{"compound": "cubic InPdTi₆", "space_group": "#200", "system": "Co atom occupying a Pd lattice site, 1 in 4", "method": "rVV10", "DOS near EF (about ±0.4 eV) [states/eV per atom]": 1.405}
{"compound": "orthorhombic Ga₄InPt₃La₂", "space_group": "#21", "system": "Sn atom occupying a Ga lattice site (site 1 of 3), 1 in 12", "method": "HSE06", "DOS near EF (about ±0.4 eV) [states/eV per atom]": 0.424}
{"compound": "orthorhombic Pt₂Nb", "space_group": "#71", "system": "Ga atom occupying a Pt lattice site, 1 in 18", "method": "PBEsol", "DOS near EF (about ±0.4 eV) [states/eV per atom]": 0.526}
{"compound": "monoclinic Ni₃CoTi₄Si₄", "space_group": "#6", "system": "-4.5% uniaxial strain along [010], other dimensions held", "method": "r2SCAN", "DOS near EF (about ±0.4 eV) [states/eV per atom]": 0.543, "E(ε) − E(0) [meV per atom]": 25.36, "σ (uniaxial, tension positive) [GPa]": -13.82}
{"compound": "tetragonal VTiC", "space_group": "#109", "method": "PBEsol", "DOS near EF (about ±0.4 eV) [states/eV per atom]": 0.725}
{"compound": "rhombohedral BiLa₃O", "space_group": "#166", "system": "N atom occupying an O lattice site, 1 in 9", "method": "HSE06", "DOS near EF (about ±0.4 eV) [states/eV per atom]": 0.846}
{"compound": "tetragonal Al₂CuCo₂", "space_group": "#107", "method": "r2SCAN", "DOS near EF (about ±0.4 eV) [states/eV per atom]": 0.501}
{"compound": "orthorhombic ordered Sc₄AsSe₂.₅S₀.₅", "space_group": "#71", "method": "r2SCAN", "DOS near EF (about ±0.4 eV) [states/eV per atom]": 0.516, "energy relative to the composition-weighted average of Sc₄AsSe₃ and Sc₄AsS₃ in their Cmmm forms [meV per atom]": 11.88}
{"compound": "rhombohedral AlCo₈Nb₂Ta", "space_group": "#160", "method": "PBEsol", "DOS near EF (about ±0.4 eV) [states/eV per atom]": 1.332, "largest on-site spin moment [μ_B]": 0.005}
{"compound": "Mg3Pt12Ag", "space_group": "P4/mmm", "system": "neutral N interstitial, 32-atom cell", "method": "r2SCAN", "DOS near EF (about ±0.4 eV) [states/eV per atom]": 0.686}
{"compound": "Sc3CoAl3Sn2", "space_group": "P31m", "method": "AM05", "DOS near EF (about ±0.4 eV) [states/eV per atom]": 0.467}
{"compound": "monoclinic Al₃In₂O₈", "space_group": "#12", "method": "PBEsol", "DOS near EF (about ±0.4 eV) [states/eV per atom]": 0.544}
{"compound": "tetragonal In₄Zn₃AgBa₂", "space_group": "#115", "system": "neutral antisite Ba on the In sublattice (site 2 of 3), 30-atom cell", "method": "PBEsol", "DOS near EF (about ±0.4 eV) [states/eV per atom]": 0.541}
{"compound": "cubic PtFe₃N", "space_group": "#221", "system": "C atom occupying a N lattice site, 25% C", "method": "LDA", "DOS near EF (about ±0.4 eV) [states/eV per atom]": 1.154, "spin polarisation in the vicinity of the Fermi level [%]": -18.77, "total spin magnetic moment of the cell [μ_B]": 26.05, "largest on-site spin moment [μ_B]": 1.942}
{"compound": "orthorhombic Pt₄IrCo₅Gd₂", "space_group": "#71", "method": "HISS", "remark": "doubtful: the cell isn't fully relaxed", "DOS near EF (about ±0.4 eV) [states/eV per atom]": 0.317, "spin polarisation in the vicinity of the Fermi level [%]": 1.32, "largest on-site spin moment [μ_B]": 6.984, "energy relative to the composition-weighted average of GdIr₃Pt₂ and GdCo₃Pt₂ in their P6/mmm forms [meV per atom]": -32.61}
{"compound": "trigonal Nb₂Si₃C₅", "space_group": "#156", "method": "LDA", "DOS near EF (about ±0.4 eV) [states/eV per atom]": 0.352}
{"compound": "Sc3SiSe2", "space_group": "Immm", "method": "r2SCAN+SOC", "DOS near EF (about ±0.4 eV) [states/eV per atom]": 0.348}
{"compound": "melanothallite (Cu₂OCl₂)", "method": "vdW-DF3-opt1", "DOS near EF (about ±0.4 eV) [states/eV per atom]": 0.696}
{"compound": "trigonal Sn₃TiS₆Te₂", "space_group": "#156", "system": "-1.5% uniaxial strain along [11-20]", "method": "r2SCAN+D3(BJ)", "DOS near EF (about ±0.4 eV) [states/eV per atom]": 0.257, "E(ε) − E(0) [meV per atom]": 1.758, "σ (uniaxial, tension positive) [GPa]": -1.602}
{"compound": "tetragonal Ga₂Ru₂YB", "space_group": "#123", "system": "neutral Ga monovacancy, 24-atom cell", "method": "r2SCAN+D3(BJ)+SOC", "DOS near EF (about ±0.4 eV) [states/eV per atom]": 0.409}
{"compound": "monoclinic CuSnBaSe₃", "space_group": "#11", "method": "HSE06", "DOS near EF (about ±0.4 eV) [states/eV per atom]": 0.342}
{"compound": "tetragonal AlNiRuNb", "space_group": "#119", "method": "r2SCAN", "DOS near EF (about ±0.4 eV) [states/eV per atom]": 0.617}
{"compound": "tetragonal Sn₃In₅", "space_group": "#123", "system": "neutral In monovacancy (site 3 of 3), 32-atom cell", "method": "SOGGA11", "remark": "doubtful", "DOS near EF (about ±0.4 eV) [states/eV per atom]": 0.482}
{"compound": "orthorhombic PbTe", "space_group": "#62", "system": "on the lattice of TiTe", "method": "PBEsol", "DOS near EF (about ±0.4 eV) [states/eV per atom]": 0.394, "maximum phonon frequency at Γ (simulation cell) [cm⁻¹]": 233.7}